Calculated properties

When Al3Ga2InN6 in P3m1, No. 156 is calculated with DFT (PBEsol) (remark: doubtful), the c-axis phonon thermal conductivity κ_ph at T = 300 K is 40.03 W/mK.